CaNi2F6 (space group Pbcn, #60) was studied in r2SCAN meta-GGA, where its unit cell volume equals 428.8 Å³ and its number of atoms in the cell equals 36.
Within DFT (PBE), TiBiSc2O6 (space group R32, #155) is found to have a unit cell volume (hexagonal axes) of 385.4 Å³, a number of formula units Z of 3 and a volume per atom of 12.85 Å³.